Computed values

Formula	Theory	Remark	Formation energy [eV/atom]
a-Al0.46Si0.45Ti0.09O1.77	DFT (r2SCAN)	a learned potential made the glass	-3.012
a-SiAlOxNy (Si:Al = 73:27, O:N = 81:19)	DFT (r2SCAN)	a learned potential made the glass	-2.530
a-Ge0.4Si0.17Se0.288S0.142	r²SCAN+D3	a learned potential made the glass	-0.141
a-Ge0.27Si0.17As0.13Te0.43	r²SCAN+D3	a learned potential made the glass	0.065